First-principles data

| formula | symmetry | theory | result |
|---|---|---|---|
| Zr4MnNiP2 | #6 | r2SCAN | unit-cell volume 137.4 Å³; number of formula units Z 1 |
| MnWO3(SeO4) | P21/c | r²SCAN+U+rVV10 | cell volume 507.6 Å³; number of atoms in the cell 40 |
| TaW2ZrSe6S2 | #6 | PBE+D3(BJ) | cell volume V (Z = 1) 247.1 Å³ |
| AgCdInS3 | #8 | PBEsol | unit cell volume 290.5 Å³; number of atoms in the cell 12 |
| SrFeSi | P4/nmm | r2SCAN | volume of the conventional unit cell (Z = 2) 131.1 Å³ |
| thallium bismuth telluride (TlBiTe2) | #166 | PBEsol | cell volume (hexagonal axes, 12 atoms) 404.9 Å³ |
| V2CO | R3m | LDA | unit-cell volume (hexagonal axes, 12 atoms) 103.6 Å³ |
| Nd2Zn3Tl3 | #47 | PET-OMat-S (machine-learned potential) | conventional cell volume (8 atoms) 196.6 Å³; volume per atom 24.58 Å³ |